Calculated properties

compound	symmetry	functional	cell volume (Z = 2) [Å³]	volume per atom [Å³]
K2BeZnAs2	Pmmn	r2SCAN+rVV10	288.5	24.04